First-principles data

Ti₃AlN in No. 221, dilute Si solute
functional: DFT-r2SCAN
remark: it replaces Al
ΔH_soln (at solute saturation): 1.05 eV
solute misfit volume: -2.9 Å³ per solute atom

Pt₂Te₃ in No. 166, dilute Sc solute
functional: r2SCAN+rVV10
remark: it replaces Te
ΔH_soln (at solute saturation): 1.81 eV
solute misfit volume: -1.1 Å³ per solute atom

Ba2ZrRuO6 in Fm-3m, dilute Al solute
functional: DFT-r2SCAN
remark: it replaces Ru
ΔH_soln (at solute saturation): -0.07 eV
solute misfit volume: -5.4 Å³ per solute atom

FeB-type HfSi in No. 62, dilute Bi solute
functional: DFT-r2SCAN
remark: it replaces Si
ΔH_soln (at solute saturation): 2.62 eV
solute misfit volume: 14.8 Å³ per solute atom

Co₂B in No. 140, dilute C atom occupying a B lattice site (C(B))
functional: DFT-r2SCAN
ΔH_soln (at solute saturation): 1.59 eV
solute misfit volume: -0.8 Å³ per solute atom

epsilon-Fe₅Al₈, dilute Se solute
functional: DFT-r2SCAN
remark: it replaces Al
ΔH_soln (at solute saturation): 3.16 eV
solute misfit volume: 7.2 Å³ per solute atom

Zr3Te in I-4, dilute Sn solute
functional: DFT-r2SCAN
remark: it replaces Te
ΔH_soln (at solute saturation): -0.02 eV
solute misfit volume: 1.9 Å³ per solute atom

ScTi₂N₃ in No. 71, dilute Cu solute
functional: DFT-r2SCAN
remark: it replaces Ti
ΔH_soln (at solute saturation): 1.80 eV
solute misfit volume: 1.5 Å³ per solute atom

YCu₆O₈ in No. 225, dilute Cr solute
functional: DFT-r2SCAN
remark: it replaces Y
ΔH_soln (at solute saturation): 0.74 eV
solute misfit volume: -14.6 Å³ per solute atom
magnetic moment m of the solute: 2.1 μ_B

V₅Ge₃ in No. 140, dilute B atom occupying a Ge lattice site (B(Ge))
functional: DFT-r2SCAN
ΔH_soln (at solute saturation): 0.82 eV
solute misfit volume: -10.9 Å³ per solute atom

HfCrP in No. 62, dilute Zr solute
functional: DFT-r2SCAN
remark: it replaces Hf
ΔH_soln (at solute saturation): 0.06 eV
solute misfit volume: 1.6 Å³ per solute atom
magnetic moment m of the solute: 0.1 μ_B

Hf2InC MAX phase in P63/mmc, dilute Ba solute
functional: DFT-r2SCAN
remark: it replaces In
ΔH_soln (at solute saturation): 2.32 eV
solute misfit volume: 9.9 Å³ per solute atom

CaAu₃Ga in No. 205, dilute Ge solute
functional: DFT-r2SCAN
remark: it replaces Ga
ΔH_soln (at solute saturation): 0.08 eV
solute misfit volume: -0.5 Å³ per solute atom

ScMnSi₂ in No. 55, dilute As solute
functional: DFT-r2SCAN
remark: it replaces Si
ΔH_soln (at solute saturation): 0.93 eV
solute misfit volume: 2.6 Å³ per solute atom

layered perovskite Sr2RuO4 in I4/mmm, dilute Co solute
functional: DFT-r2SCAN
remark: it replaces Ru
ΔH_soln (at solute saturation): 0.07 eV
solute misfit volume: 0.0 Å³ per solute atom
magnetic moment m of the solute: 2.7 μ_B

Ta₂Ni₂₁B₆ in No. 225, dilute Cu solute
functional: DFT-r2SCAN
remark: it replaces Ni
ΔH_soln (at solute saturation): -0.02 eV
solute misfit volume: 1.0 Å³ per solute atom